{"compound": "(10-11) intermetallic Sr₂Ir₅Ga₂ surface", "space_group": "R-3m, rhombohedral", "method": "DFT-r2SCAN", "remark": "on (10−11), with the saddle 0.60 eV below the gas", "ΔE‡_diss from N₂(g) (r²SCAN) [eV]": 0.00}